Computed values

Cs2SnGeBr6 (Cm); r2SCAN+rVV10; volume per atom 36.8 A^3/atom